[r2SCAN] CaCu₂S₂ (No. 141): Cu quadrupolar coupling magnitude = 54.9 MHz, highest-frequency Cu NQR line = 27.5 MHz, electric field gradient V_zz at S = -3.36 ×10²¹ V/m², asymmetry parameter of the electric field gradient at S = 0.41, S quadrupolar coupling magnitude = 5.63 MHz, highest-frequency S NQR line = 2.89 MHz
[r²SCAN + SOC] KMg₂ReN₄ (No. 31): r2SCAN-calculated gap including spin-orbit effects = 2.72 eV
[r2SCAN] Ruddlesden-Popper Sr₂TiO₄ (No. 139): average surface energy of the equilibrium crystal shape = 0.957 J/m^2, surface area fraction of the dominant form on the equilibrium crystal shape = 38 %, equilibrium crystal shape (ECS) flatness = 1.25, elongation of the equilibrium crystal habit = 1, Wulff shape sphericity Ψ = 0.88, formation energy of a 5 nm nanoparticle = -3.235 eV atom⁻¹
[r2SCAN] Sc₃Au₂Al (No. 123): ⟨q_Bader⟩(Sc) = 1.55 e, ⟨q_Bader⟩(Au) = -1.75 e, ⟨q_Bader⟩(Al) = -1.15 e
[r2SCAN] CaGe(SO₄)₃ (No. 161): elastic constant C11 = 111 GPa, elastic constant C12 = 38.5 GPa, elastic constant C13 = 63.5 GPa, elastic constant C33 = 90.5 GPa, elastic constant C44 = 52.9 GPa, elastic constant C14 = -16.5 GPa
[r²SCAN+U+rVV10] Cs₄MnGe₃Br₁₂ (No. 229): asymmetry parameter of the electric field gradient at Ge = 0.00, Ge quadrupolar coupling magnitude = 14.4 MHz, highest-frequency Ge NQR line = 2.39 MHz
[r²SCAN+U+rVV10] (NH₄)₂MnF₆ (No. 186): effective mass of conduction electrons within the a–b plane = 6.8 m_0
[r2SCAN] TcCoIn (No. 107): shear modulus of elasticity = 76 GPa, modulus of elasticity = 200 GPa